Computed values

[r2SCAN+SOC] tetragonal In₂Pt₉V [#123]: magnetic anisotropy constant = 1.67 MJ/m³
[r2SCAN+SOC] tetragonal MnRh₄Sc₃ [#123]: magnetic anisotropy constant = -0.49 MJ/m³, magnetic anisotropy energy = -0.39 meV per magnetic atom, spin magnetisation = 0.43 T
[r2SCAN+SOC] tetragonal Ga₄ScV₂ [#139]: magnetic anisotropy constant = -0.15 MJ/m³, magnetic anisotropy energy = -0.050 meV per magnetic atom
[r2SCAN+SOC] tetragonal Au₃CoLa₄ [#123]: magnetic anisotropy constant = 0.30 MJ/m³, magnetic anisotropy energy = 0.39 meV per magnetic atom